Computed values

Mg2La2Pd [I4/mmm], +3% biaxial strain in the (001) plane, other dimensions held by HSEsol (remark: doubtful) → density of electronic states g(E) within roughly 0.2 eV on either side of the Fermi level 0.650 states/eV per atom